| crystal | space group | case | method | remark | result |
|---|---|---|---|---|---|
| Nb3In | Pm-3n | +1% biaxial strain in the (110) plane, other dimensions held | DFT (r2SCAN) | - | average DOS within approximately ±0.2 eV of the Fermi level 1.508 states/eV per atom; strain energy per atom 3.762 meV per atom; average in-plane stress (tensile positive) 3.068 GPa |
| triclinic C7H8AuBrN2 | P-1 | - | r²SCAN+rVV10 | - | ∂Eg/∂p -182 meV/GPa; theoretical dE_g/d ln V 2.18 eV; theoretical direct band gap deformation potential ∂Eg,dir/∂ln V 2.05 eV; K 11.9 GPa |
| YIr2B2 | Fddd | (010) surface, ending in B over YIr2 | DFT (r2SCAN) | - | Δz of surface B (positive away from the slab center) -0.12 angstrom |
| cubic U4Re7Si6 | Im-3m | - | PBEsol+SOC | - | average DOS within approximately ±0.4 eV of the Fermi level 0.905 states/eV per atom |
| ScPd4Sb | C2/m | - | DFT (r2SCAN) | - | G-modulus 31.5 GPa; E 88.2 GPa; Poisson's coefficient ν 0.40; mass per unit volume 9.91 g cm⁻³; K 147 GPa; universal anisotropy index A^U 4.6 |
| monoclinic Sr17Cu18AuP18 (310) | C2 | - | DFT (r2SCAN) | - | surface energy per unit area 0.95 J m-2 |
| orthorhombic PtAg2Au5 | Pbam | - | DFT (r2SCAN) | - | principal component of the electric field gradient at the silver site 1.36 ×10²¹ V/m²; electric field gradient asymmetry η at the silver nucleus 0.35 |
| tetradymite-type Sb2Te2Se | - | - | r²SCAN+rVV10 | - | G-modulus 20 GPa; E 49 GPa |
| monolayer SnO on TiC(100) | - | - | r²SCAN+rVV10 with HSE06 band edges | this method failed a lab check: a barrier's change between two contacts, against spectra | electron Schottky barrier 1.37 eV; hole Schottky barrier 2.618 eV |
| orthorhombic ZrRhIrPt | Pmmm | - | DFT (r2SCAN) | - | bulk elastic modulus 256 GPa |
| monoclinic Ac2ZnFeO6 | C2/m | - | hybrid DFT (HSE06) | - | theoretical single-spin-channel band gap 3.60 eV |
| rhombohedral RbNa2Au3As2 | R-3m | - | r²SCAN+rVV10 | - | 1D u_rms(Rb) at 0 K 0.052 angstrom; 1D u_rms(Na) at 0 K 0.082 angstrom; 1D u_rms(Au) at 0 K 0.040 angstrom; 1D u_rms(As) at 0 K 0.045 angstrom |
| CaNi4P2 | R-3m | - | DFT (r2SCAN) | - | E_f -0.66 eV atom⁻¹ |
| orthorhombic SrCuO2 | - | - | r²SCAN+U with independent particles and r²SCAN+U's gap | - | high-frequency dielectric constant ε∞ in the independent-particle approximation 5.24; α at λ = 589 nm 33.75 per μm |
| tetragonal ordered Zr1.5Ti0.5Pd | P4mm | - | DFT (r2SCAN) | - | D(EF) 0.67 per eV per atom |
| orthorhombic H2O | C222_1 | - | r²SCAN+rVV10 | - | energy separation ΔE to the next valence band 0.25 eV |
| triclinic Ag3Mn(IO3)6 | P-1 | - | DFT (r2SCAN) | - | effective mass of holes at 22° to the ac-plane normal 7.1 m0; m*h (10° off [10−1]) 11 m0; m*h (16° off [111]) 17 m0 |
| gallium germanium telluride/WSi2N4 bilayer | - | - | r²SCAN+rVV10 with HSE06 band edges | this method failed a lab check: barrier for holes | ΔEv (WSi2N4 relative to GaGeTe) -0.407 eV |
| tetragonal Cu2AgAu3 | P4/mmm | - | DFT (r2SCAN) | - | elastic modulus c11 170 GPa; elastic modulus c12 129 GPa; elastic modulus c13 139 GPa; elastic modulus c33 157 GPa; elastic modulus c44 53.8 GPa; elastic modulus c66 33.7 GPa |
| CuMgF5 | C2/c | - | r²SCAN shifted to the HSE06 gap | - | long-wavelength refractive index 1.64; high-frequency relative permittivity 2.70; n(589 nm) 1.70; long-wavelength birefringence 0.103; Δn(589 nm) 0.134; Abbe's number 14 |
| orthorhombic Ta2NbCo3Si3 (110) | Pnma | without spin polarization | DFT (r2SCAN) | - | surface energy per unit area 3.05 J m-2 |
| CuHg2BSe2S2 | P-4 | 2 + 2 superlattice | DFT-PBEsol | - | cell volume per atom 20.4 Å^3/atom |
| BaGe(AsO4)2 | C2/m | - | DFT (r2SCAN) | - | specific heat cv at 298 K 0.441 J g⁻¹ K⁻¹ |
| orthorhombic V12PdGe3 | Pmmm | - | DFT (r2SCAN) | - | slope of ln(magnetic moment) vs. ln(volume) 25.7; K 174 GPa |
| triclinic C7H14O2Cl2 | P1 | - | hybrid DFT (HSE06) | - | theoretical minimum direct band gap 6.64 eV; theoretical fundamental gap including spin–orbit effects 6.57 eV |
| NdP5 | P21/m | - | DFT (r2SCAN) | - | bulk/shear modulus ratio 1.70; longitudinal acoustic velocity 5.52 km s⁻¹; speed of sound (transverse waves) 3.17 km s⁻¹; Debye sound velocity vD 3.52 km s⁻¹; Debye temp. 376 K; lower limit of lattice thermal conductivity 0.85 W/m-K |
| rhombohedral ZnSnN2 | R3m | - | DFT-PBEsol | - | theoretical band gap 0.00 eV |
| monoclinic NiAu2Sn4 | C2/m | - | DFT (r2SCAN) | - | bulk elastic modulus 84 GPa |
| orthorhombic Li2GeSe3 | Cmc2_1 | - | r²SCAN+rVV10 | - | bulk elastic modulus 32 GPa |
| orthorhombic ordered Mg0.5Hg0.5Te | Pmn2_1 | - | r²SCAN+rVV10 and r²SCAN | - | elastic modulus c11 63.4 GPa; elastic modulus c12 24.3 GPa; elastic modulus c13 36.4 GPa; elastic modulus c22 60.5 GPa; elastic modulus c23 34.9 GPa; elastic modulus c33 50.6 GPa |
| melt-quenched amorphous Hf0.62Si0.26Y0.12O0.97N0.647 | - | - | r²SCAN with HSE06's shift | a learned potential made the glass | theoretical band gap energy by the Tauc method 3.743 eV; n at 633 nm 2.219 |
| monoclinic ZrTaPt4 | C2/m | - | DFT (r2SCAN) | metallic, and in good metals electrons carry most of the heat | bulk/shear modulus ratio 2.81; longitudinal acoustic velocity 4.39 km s⁻¹; speed of sound (transverse waves) 2.16 km s⁻¹; Debye sound velocity vD 2.42 km s⁻¹; Debye temp. 282 K; lower limit of lattice thermal conductivity 0.74 W/m-K |